With CHGNet 0.3.0 (machine-learned potential), we obtain for FeNi (Pm-3m) a unit cell volume (Z = 1) of 23.05 Å³.

With HSE06, we obtain for α-Ta2C a unit cell volume of 41.22 Å³ and a number of formula units Z of 1.

With HSE06, we obtain for ZrMgN2 (I4_1/amd) a unit cell volume (Z = 4) of 181.4 Å³ and a volume per atom of 11.34 Å³.

Calculations on brookite TiO2 (Pbca) with GFN1-xTB (tight binding) yield a unit cell volume of 230.6 Å³ and a number of atoms in the cell of 24.

With r2SCAN, we obtain for In18VMo2O36 (P1) a unit cell volume of 698.8 Å³, a number of formula units Z of 1 and a volume per atom of 12.26 Å³.

With PET-OMat-S+D3(BJ) (machine-learned potential), we obtain for zinc-blende GaAs (F-43m) a unit cell volume (8 atoms) of 183.7 Å³ and a volume per atom of 22.97 Å³.

Calculations on MgCa2AsSb (Cmc2_1) with r2SCAN yield a unit cell volume of 559.1 Å³ and a number of atoms in the cell of 20.

With rVV10, we obtain for PtReSe2Te2 (P-3m1) a unit cell volume of 145.3 Å³ and a number of atoms in the cell of 6.

With rigid-ion Morse (force field), we obtain for SiO2 (P6_322) (remark: doubtful) a unit cell volume (12 atoms) of 204.1 Å³ and a volume per atom of 17.01 Å³.

Calculations on Al2Co (P-3m1) with PBEsol yield a unit cell volume (Z = 1) of 39.90 Å³ and a volume per atom of 13.30 Å³.

Calculations on TiSrO3 (P2_1/m) with r2SCAN yield a unit cell volume of 163.4 Å³ and a number of atoms in the cell of 10.

With PBEsol, we obtain for Cu3ZrS4 (P-43m) a unit cell volume of 163.7 Å³, a number of atoms in the cell of 8 and a volume per atom of 20.47 Å³.

With MACE-MPA-0 (machine-learned potential), we obtain for Zr2SrBaO6 (Amm2) a unit cell volume of 302.5 Å³ and a number of formula units Z of 2.

Calculations on Lu2O2HF (R3m) with r2SCAN yield a unit cell volume (hexagonal axes) of 217.9 Å³ and a number of atoms in the cell of 18.

With PET-OMat-S (machine-learned potential), we obtain for Ti2W2Si3Ge (Pmm2) a unit cell volume of 119.8 Å³ and a number of atoms in the cell of 8.

Calculations on MgCdIr2Rh2Al2 (P-4m2) with PBEsol yield a unit cell volume of 114.3 Å³ and a number of formula units Z of 1.